First-principles data

Crystal  Space group  Case  Theory  Remark  Result
monoclinic Bi2FInO4  #12  (001) in-plane biaxial strain of +1.6%  HSE06+BSE  -  reflectance at 589 nm 18.79 %; refractive index at 589 nm 2.530
monoclinic Np2Rb3Se6Tl  #12  -  r2SCAN+rVV10  -  mean Bader charge (Rb) 0.79 e; mean Bader charge (Tl) 0.50 e; mean Bader charge (Np) 1.90 e; mean Bader charge (Se) -1.12 e
cubic AlFeRuTa  #216  -  r²SCAN  -  energy of formation -0.53 eV/atom
tetragonal Al6CaPd  #123  -  r²SCAN  -  elastic constant (C11) 144 GPa; elastic constant (C12) 27.3 GPa; elastic constant (C13) 65.8 GPa; elastic constant (C33) 129 GPa; elastic constant (C44) 48.2 GPa; elastic constant (C66) 36.0 GPa
NaPdCl4  P21/c  -  r2SCAN+rVV10 shifted to the HSE06 gap  -  calculated onset above band gap 0.02 eV; onset of direct absorption at 10 per μm 2.09 eV; efficiency of an ideal solar cell 0.5 μm thick by direct absorption 21.7 %
tetragonal LaNRh2Si2  #139  ε_biax = +4.5% in the (100) plane, all other strains zero  GGA-PBEsol  -  lowest optical phonon at the zone centre (negative if imaginary) 76.62 cm⁻¹
Ca3Ga4Ge2  C2/m  -  r²SCAN  -  plasma frequency 2.97 eV; rms Fermi velocity 5.61 ×10⁵ m/s; resistivity times mean free path 33.1 ×10⁻¹⁶ Ω m²; lowest plasma frequency 2.59 eV; highest plasma frequency 3.17 eV; resistivity times mean free path along best axis 28.0 ×10⁻¹⁶ Ω m²
trigonal SiTe3Y  #162  -  r2SCAN+rVV10 shifted to the HSE06 gap  -  refractive index at long wavelengths 2.84; electronic permittivity 8.09; refractive index at 589 nm 3.40; birefringence at long wavelengths 0.298; birefringence at 589 nm 0.505; onset of direct absorption at 1 per μm 1.89 eV
Ca3Mg2V3O12  I41/acd  -  r2SCAN+U  -  electron density of states mass 13 m_e; effective density of conduction states at 300 K 1.1e+21 per cm³; distance to the next conduction band of its spin 0.00 eV; distance to the conduction bottom of the other spin 0.01 eV; hole mass 13 m_e; hole density of states mass 4.6 m_e
monoclinic BaS4SrV  #11  -  r2SCAN+rVV10  -  bulk over shear modulus 2.36; longitudinal sound speed 3.96 km/s; transverse sound speed 2.06 km/s; mean sound speed 2.31 km/s; Debye temperature 232 K; minimum lattice thermal conductivity 0.51 W/(m K)
tetragonal As2LaO2YZn2  #99  V(O) defect  r2SCAN with HSE06 band edges  further charges may be stable  unpaired electrons (charge +2) 0.00; unpaired electrons (charge +1) 1; unpaired electrons (charge 0) 0.00
hexagonal BaO3Pt  #186  300 K  r²SCAN  -  lattice thermal conductivity (a) 2.1 W/(m K); lattice thermal conductivity (b) 2.1 W/(m K); lattice thermal conductivity (c) 26 W/(m K)